We ran r2SCAN+D3(BJ) on Cd4Hg3ZnS8 (Pm) and found that its formation energy is -0.65 eV per atom.